{"formula": "Hf7Ge2N10", "sg": "P-3m1", "xc": "r2SCAN", "magnetic moment per formula unit [μB]": 0.00}
{"formula": "tetragonal K2NiCl5", "sg": "I4mm", "xc": "r2SCAN+U+rVV10", "magnetic moment per formula unit [μB]": 1.00}
{"formula": "tetragonal Fe2CoPdPt4", "sg": "P4mm", "xc": "r2SCAN", "remark": "the magnetic order is undecided", "magnetic moment per formula unit [μB]": 10.15}
{"formula": "triclinic TlAl2TeBr5", "sg": "P1", "xc": "HSEsol", "magnetic moment per formula unit [μB]": 0.00}
{"formula": "Li3CoO3", "sg": "P-1", "xc": "r2SCAN+U", "magnetic moment per formula unit [μB]": 0.00}
{"formula": "tetragonal KNiGe", "sg": "P4/nmm", "xc": "r2SCAN+rVV10", "magnetic moment per formula unit [μB]": 0.00}
{"formula": "cubic NiCo2", "sg": "Fd-3m", "xc": "LDA", "magnetic moment per formula unit [μB]": 3.91}
{"formula": "orthorhombic Fe2CoPd", "sg": "Pmma", "xc": "PBEsol", "remark": "another spin order may be lower", "magnetic moment per formula unit [μB]": 7.72}
{"formula": "monoclinic Rb2FeCrBr6", "sg": "P2/m", "xc": "r2SCAN+U+rVV10", "magnetic moment per formula unit [μB]": 0.00}
{"formula": "orthorhombic NbV2O6", "sg": "Pca2_1", "xc": "r2SCAN+U", "remark": "the magnetic order is undecided", "magnetic moment per formula unit [μB]": 0.00}
{"formula": "monoclinic Bi2Ge2O7", "sg": "P2_1/c", "xc": "r2SCAN", "magnetic moment per formula unit [μB]": 0.00}
{"formula": "Na4Pt3O8", "sg": "R-3m", "xc": "r2SCAN", "magnetic moment per formula unit [μB]": 0.00}
{"formula": "SnMo2O7", "sg": "C2/c", "xc": "r2SCAN+rVV10", "remark": "the magnetic order is undecided", "magnetic moment per formula unit [μB]": 0.24}
{"formula": "Pu4As3P", "sg": "Pm-3m", "xc": "r2SCAN", "remark": "another spin order may be lower", "magnetic moment per formula unit [μB]": 19.96}
{"formula": "orthorhombic RbBa2Hf2TaO9", "sg": "Cmcm", "xc": "r2SCAN", "magnetic moment per formula unit [μB]": 0.00}
{"formula": "Mg2RhGe2", "sg": "P4/mbm", "xc": "r2SCAN", "magnetic moment per formula unit [μB]": 0.00}
{"formula": "V2O5", "sg": "P42/mbc", "xc": "r2SCAN", "magnetic moment per formula unit [μB]": 0.00}
{"formula": "hexagonal scandium bismuthide (ScBi)", "sg": "P6_3/mmc", "xc": "PBEsol", "magnetic moment per formula unit [μB]": 0.00}
{"formula": "rhombohedral H4MnAs3NS6", "sg": "R3", "xc": "HISS", "remark": "other calculations of this phase find no net moment", "magnetic moment per formula unit [μB]": 5.00}
{"formula": "monoclinic Sr3CePu2N6", "sg": "C2/m", "xc": "r2SCAN", "magnetic moment per formula unit [μB]": 8.00}
{"formula": "rhombohedral V2CoC", "sg": "R3m", "xc": "PBEsol", "magnetic moment per formula unit [μB]": 0.37}
{"formula": "rhombohedral Lu3AlO6", "sg": "R-3", "xc": "r2SCAN", "magnetic moment per formula unit [μB]": 0.00}
{"formula": "monoclinic Rh3Co4Ni", "sg": "Pm", "xc": "r2SCAN", "remark": "another spin order may be lower", "magnetic moment per formula unit [μB]": 11.00}
{"formula": "tetragonal NaYNi2O4", "sg": "P4/mmm", "xc": "r2SCAN", "magnetic moment per formula unit [μB]": 0.00}
{"formula": "rhombohedral ThCo3", "sg": "R-3m", "xc": "r2SCAN", "remark": "the magnetic order is undecided", "magnetic moment per formula unit [μB]": 3.33}
{"formula": "tetragonal Na2Mg5In3", "sg": "I4/mmm", "xc": "r2SCAN+rVV10", "magnetic moment per formula unit [μB]": 0.00}
{"formula": "monoclinic Ni2InGaO5", "sg": "P2_1/m", "xc": "r2SCAN+U", "magnetic moment per formula unit [μB]": 0.00}
{"formula": "orthorhombic Pt2CuSi", "sg": "Pnma", "xc": "r2SCAN", "magnetic moment per formula unit [μB]": 0.00}
{"formula": "rhombohedral LiUTe2", "sg": "R-3m", "xc": "HSE06", "magnetic moment per formula unit [μB]": 3.0}
{"formula": "rhombohedral YbMo6S8", "sg": "R-3", "xc": "r2SCAN", "remark": "the magnetic order is undecided", "magnetic moment per formula unit [μB]": 0.58}
{"formula": "trigonal KCdUCl6", "sg": "P-31c", "xc": "r2SCAN+U", "magnetic moment per formula unit [μB]": 3.00}
{"formula": "Zr5Pd2Au8Zn5", "sg": "I4/mmm", "xc": "PBE", "magnetic moment per formula unit [μB]": 0.00}